DFT results

[HSE06] Ta13W3 [Amm2], neutral tantalum monovacancy (site 3 of 7), 32-atom host supercell, Ta-rich regime (remark: doubtful: it includes the strain energy of another functional's geometry): defect formation energy = 3.81 eV